P63/mmc Ru(0001) on P-3m1 SrZn2As2(0001) was studied in r²SCAN+rVV10, where its shortest interatomic distance across the interface equals 2.45 Å and its interfacial dipole energy equals 1.15 eV.

Within r²SCAN+rVV10, a ZrB₁₂(111)/cubic HfO₂(111) junction, lattice match 3 is found to have a shortest interatomic distance across the interface of 1.47 Å and an interfacial dipole energy of 1.62 eV.

Within r²SCAN+rVV10, a TiIr₃(100)/orthorhombic SrZrO₃(101) junction is found to have a shortest interatomic distance across the interface of 1.98 Å and an interfacial dipole energy of 2.22 eV.

Within r²SCAN+rVV10, Pnma Ni2Si(001) on P4/nmm SrTiN2(001) is found to have a shortest interatomic distance across the interface of 1.76 Å and an interfacial dipole energy of 3.57 eV.

Pm-3m TmMg(110) on P2/c LuTaO4(010) was studied in r²SCAN+rVV10, where its shortest interatomic distance across the interface equals 2.10 Å and its interfacial dipole energy equals 0.09 eV.

a PaIr₃(100)/MgO(100) junction was studied in r²SCAN+rVV10, where its shortest interatomic distance across the interface equals 2.23 Å and its interfacial dipole energy equals 2.72 eV.

a Ti₂GaN(101̄0)/BaSiF₆(112̄0) junction was studied in r²SCAN+rVV10, where its shortest interatomic distance across the interface equals 2.15 Å and its interfacial dipole energy equals 0.73 eV.

Within r²SCAN+rVV10, a trigonal SiO₂(101̄0)/AgInSe₂(101) junction is found to have a shortest interatomic distance across the interface of 2.02 Å.

Within r²SCAN+rVV10, a TiAl(101)/SrPo(100) junction is found to have a shortest interatomic distance across the interface of 2.97 Å and an interfacial dipole energy of 1.31 eV.

a NbAu₂(101̄0)/PbBr₂(001) junction was studied in r²SCAN+rVV10, where its shortest interatomic distance across the interface equals 2.61 Å and its interfacial dipole energy equals 0.25 eV.

Within r²SCAN+rVV10, a Fe(111)/Bi₂O₂Te(101) junction is found to have a shortest interatomic distance across the interface of 1.83 Å.

Within r²SCAN+rVV10, a tetragonal MoO₂(001)/ZnAl₂Se₄(100) junction is found to have a shortest interatomic distance across the interface of 2.72 Å and an interfacial dipole energy of -0.0810 eV.

Within r²SCAN+rVV10, a Si(111)/BaAu₂P₄(011) junction is found to have a shortest interatomic distance across the interface of 2.23 Å.

Within r²SCAN+rVV10, a MgGeP₂(001)/CrN(100) junction is found to have a shortest interatomic distance across the interface of 1.78 Å.

Within r²SCAN+rVV10, a Hf(101̄0)/MgTa₂O₆(101) junction is found to have a shortest interatomic distance across the interface of 2.10 Å and an interfacial dipole energy of 0.121 eV.

Within r²SCAN+rVV10, a Sr(101̄0)/SrF₂(111) junction is found to have a shortest interatomic distance across the interface of 2.42 Å and an interfacial dipole energy of 1.15 eV.